[PBE+D3(BJ)] In2Se2HI (Pmm2, No. 25): unit cell volume (Z = 1) = 136.5 Å³
[PET-OMAD-S (machine-learned potential)] alpha-cristobalite GeO2: unit-cell volume = 178.0 Å³, number of formula units Z = 4, volume per atom = 14.83 Å³
[r2SCAN meta-GGA] In4Tl4IrAc2 (I4/mmm, No. 139): unit-cell volume = 613.8 Å³, number of formula units Z = 2
[HISS] Sn5InAg3Au3Pd3 (R3, No. 146): volume of the conventional unit cell (hexagonal axes) = 917.2 Å³, number of atoms in the cell = 45
[DFT (PBEsol)] AlFeLa2O6 (P4/mmm, No. 123): unit-cell volume = 108.4 Å³, number of atoms in the cell = 10
[r2SCAN meta-GGA] TaNb3As2Sb2 (Cm): cell volume V (16 atoms) = 309.4 Å³, volume per atom = 19.33 Å³
[r²SCAN+rVV10] HgBeCrF4 (P4/n): unit-cell volume = 224.6 Å³, number of atoms in the cell = 14
[r²SCAN+rVV10] WCuF8 (P21, No. 4): conventional cell volume = 1066 Å³, number of formula units Z = 8
[r2SCAN meta-GGA] AgSn (I4/m): unit cell volume (Z = 8) = 360.7 Å³
[MACE-MPA-0 (machine-learned potential)] CoPtNiSi6 (P3m1): volume of the conventional unit cell = 128.2 Å³, number of formula units Z = 1
[MACE-MPA-0 (machine-learned potential)] InFeY (C2/m, No. 12): volume of the unit cell = 261.4 Å³, number of atoms in the cell = 12, volume per atom = 21.78 Å³
[r2SCAN meta-GGA] SnPu2 (P63/mmc, No. 194): unit cell volume (Z = 2) = 166.4 Å³, volume per atom = 27.74 Å³
[DFT (PBEsol)] Na4SiCN4 (C2/m, No. 12): conventional cell volume (20 atoms) = 284.9 Å³
[r²SCAN+U+rVV10] TiN2O6 (P1, No. 1): conventional cell volume = 721.4 Å³, number of formula units Z = 6
[DFT (PBE)] half-Heusler LiInSn (F-43m): unit cell volume = 321.7 Å³, number of formula units Z = 4
[r2SCAN meta-GGA] Zr2S3 (Fddd): unit cell volume = 1643 Å³, number of atoms in the cell = 80
[r2SCAN meta-GGA] SnCa3F2 (Cmcm, No. 63): volume of the unit cell (Z = 4) = 548.6 Å³
[r2SCAN meta-GGA] AlWNb2 (Fm-3m, No. 225): cell volume V (16 atoms) = 269.9 Å³
[OFR2] AgBaPO4 (P-421m, No. 113): unit cell volume = 251.6 Å³, number of atoms in the cell = 14
[PET-MAD-S 1.6 (machine-learned potential)] defect chalcopyrite Ga2CdTe4: unit cell volume (14 atoms) = 457.3 Å³, volume per atom = 32.67 Å³
[r2SCAN meta-GGA] Sn3Ba (I4/mmm, No. 139): volume of the unit cell = 1020 Å³, number of atoms in the cell = 32, volume per atom = 31.86 Å³
[MACE-MPA-0 (machine-learned potential)] Ga4Cu4Ca3 (I-43m, No. 217): unit-cell volume (Z = 2) = 431.0 Å³
[SevenNet-l3i5 (machine-learned potential)] Ag2KRbCl6 (P-1, No. 2) (remark: doubtful: it relaxed to a cell whose proportions differ from the given one's by over 8%): conventional cell volume = 335.2 Å³, number of formula units Z = 1, volume per atom = 33.52 Å³
[r²SCANh] FeAsF6 (R-3, No. 148) (remark: not the ground state): cell volume (hexagonal axes, 24 atoms) = 323.3 Å³
[r2SCAN meta-GGA] Mg2(BO3)F (Pnma): conventional cell volume (28 atoms) = 271.3 Å³, volume per atom = 9.690 Å³
[PET-OMat-S (machine-learned potential)] SnCoHf (P-62m, No. 189): unit cell volume (9 atoms) = 156.4 Å³, volume per atom = 17.37 Å³
[r2SCAN meta-GGA] Sn2PdCu3Ag2 (Pm, No. 6): cell volume V (Z = 1) = 128.6 Å³
[PET-MAD-S 1.6 (machine-learned potential)] Pb4TeSe3 (R3m): conventional cell volume (hexagonal axes) = 763.9 Å³, number of atoms in the cell = 24, volume per atom = 31.83 Å³
[r2SCAN meta-GGA] SnO2 (Fd-3m): cell volume V (48 atoms) = 711.4 Å³
[r2SCAN meta-GGA] Ag3Cu7 (Pmmm): unit cell volume (Z = 1) = 132.3 Å³, volume per atom = 13.23 Å³
[DFT (PBE)] LaN2 (I4/mmm, No. 139): volume of the conventional unit cell = 87.54 Å³, number of atoms in the cell = 6
[MACE-MPA-0 (machine-learned potential)] Mg6MnO8 (Fm-3m): cell volume (Z = 4) = 615.5 Å³